DFT results

Compound; Symmetry; Theory; Result
CrGdTeO6; P-31c; DFT-HSE06; "high-frequency relative permittivity 3.82; real part of the refractive index 1.96; refractive index anisotropy (Δn) 0.138; electronic zero-frequency reflectivity R(0) 0.105; electronic polarizability αe 13.1 Å³ per formula unit"
MnSbSe2Br; Pnma; DFT-HSE06; "high-frequency relative permittivity 8.60; real part of the refractive index 2.93; refractive index anisotropy (Δn) 0.566; electronic zero-frequency reflectivity R(0) 0.242; electronic polarizability αe 21.5 Å³ per formula unit"
Al2ZnGeN4; I-42m; DFT-HSE06; "high-frequency relative permittivity 4.66; real part of the refractive index 2.16; refractive index anisotropy (Δn) 0.001; electronic zero-frequency reflectivity R(0) 0.135; electronic polarizability αe 11.4 Å³ per formula unit"
MgAl3GeN5; C2221; DFT-r2SCAN; "high-frequency relative permittivity 4.45; lowest optical phonon frequency ω_opt(Γ) 174 1/cm; maximum zone-center phonon frequency with LO-TO splitting 865 1/cm"